First-principles data

compound	symmetry	case	method	remark	result
MgSiN2	Cm	-	DFT (PBEsol)	-	E_form -1.14 eV atom⁻¹
wurtzite AlN	P63mc	Li on Al's site next to Y on Al's site	PBE0	-	metastable (−/0) acceptor level above the valence band 1.50 eV
LiBa2CoH6	#164	-	r2SCAN meta-GGA	-	⟨V_Bader⟩(Li) 3.1 Å^3; ⟨V_Bader⟩(Ba) 26.2 Å^3; ⟨V_Bader⟩(Co) 12.4 Å^3; ⟨V_Bader⟩(H) 9.7 Å^3
Cs3Mn4P12O36	#8	-	r²SCAN+U	-	magnetisation μ0M 0.13 T
α-quartz silicon(IV) oxide	-	neutral vacancy on the O sublattice (V_O), net charge 0	HSE06 hybrid DFT	this method missed its lab check	formation energy referenced to half an isolated O2 molecule 5.42 eV
FeV2O6	#12	calculated at 600 K	r²SCAN+U	-	lattice thermal conductivity κL of an individual 100 nm crystallite along the a axis 2.1 W/(m·K); κL along b in a single 100 nm grain 3.9 W/(m·K); phonon thermal conductivity in the c direction inside one 100 nm grain 2.0 W/(m·K)
Rb6AgCl5	#12	-	r²SCAN+rVV10	-	convex hull distance ΔE_hull 65 meV/atom; crystal binding energy relative to isolated atoms 3.06 eV atom⁻¹; calculated density 3.02 g/cm^3
lanthanum oxysulphate	#15	F at the O position (F_O), Wyck. 8f, x/a = 0.25, y/b = 0.49, z/c = 0.62	r²SCAN with HSE06 band edges	-	number of unpaired electrons in the +1 charge state 0.00; number of unpaired electrons in the 0 charge state 1; number of unpaired electrons in the -1 charge state 0.00
CdZnGe2As4	I-4	electrons	HSE06 with spin–orbit coupling	-	Seebeck coefficient at 900 K and a carrier concentration of 1e+18 cm⁻³ -293 uV/K; Seebeck coefficient at 900 K and a carrier concentration of 1e+19 cm⁻³ -158 uV/K; Seebeck coefficient at 900 K and a carrier concentration of 1e+20 cm⁻³ -131 uV/K
Tb3CuSnS7	#173	-	r2SCAN meta-GGA	-	first moment of the normalized terbium partial phonon density of states 97 1/cm; first moment of the normalized copper partial phonon density of states 139 1/cm; first moment of the normalized tin partial phonon density of states 150 1/cm; first moment of the normalized sulfur partial phonon density of states 245 1/cm
Ba2Be2HfO6	#166	-	r2SCAN meta-GGA	-	convex hull distance ΔE_hull 34 meV/atom; crystal binding energy relative to isolated atoms 6.42 eV atom⁻¹; calculated density 6.41 g/cm^3; ΔHf (incl. SOC) -3.232 eV atom⁻¹
Mg3ZnSe4	#123	-	LAK	-	average volume per atom 20.5 Å^3/atom